Calculated properties

Task: estimate the rVV10 result for InCl2Br [C2/m, #12].
Answer: volume of the unit cell (Z = 4) 455.0 Å³